{"formula": "Ta4W3", "sg": "I4/mmm", "xc": "EAM (force field)", "unit-cell volume [Å³]": 237.3, "number of formula units Z": 2}